Calculated properties

Q: What does r²SCAN give for Ta3AsP2 (P-6m2)?
A: The unit-cell volume (Z = 1) is 97.75 Å³.